compound	space group	functional	result
HgN$_2$Sn	I-42d	r2SCAN meta-GGA	unit cell volume (Z = 4) 259.2 Å³
LiMgMoN3	Cc	r2SCAN meta-GGA	unit cell volume (24 atoms) 303.4 Å³
CdO$_6$Sn$_2$Zn	R3	MACE-MPA-0 (machine-learned potential)	unit cell volume (hexagonal axes) 379.7 Å³; number of formula units Z 3
Ge2HfTiO6	Fm-3m	DFT (PBEsol)	unit cell volume 494.8 Å³; number of formula units Z 4
Bi$_2$Mg$_2$NaRb	P4mm	DFT-LDA	unit cell volume (6 atoms) 188.5 Å³
La$_2$N$_6$SrTa$_2$	I4/mmm	r2SCAN meta-GGA	unit cell volume 338.8 Å³; number of atoms in the cell 22; volume per atom 15.40 Å³
HfRhBi	F-43m	r2SCAN meta-GGA	unit cell volume (12 atoms) 259.6 Å³; volume per atom 21.63 Å³
GeI$_6$TlY	P312	PBE0	unit cell volume 402.0 Å³; number of formula units Z 1